First-principles data

CsBrF (I4/mmm) | r2SCAN | volume per atom: 30.9 Å³ per atom
ordered Mg$_{0.5}$Cd$_{0.5}$Te (R3m) | PET-OMAD-S (machine-learned potential) | volume per atom: 33.8 Å³ per atom